First-principles data

According to r2SCAN+rVV10, ZnCaSrSbAs [Cmc2_1] has a unit cell volume (Z = 4) of 551.4 Å³ and a volume per atom of 27.57 Å³.